Calculated properties

Zr<sub>4</sub>AlSiC<sub>2</sub> [P-6m2]
functional: SevenNet-l3i5 (machine-learned potential)
average volume per atom: 17.0 A^3/atom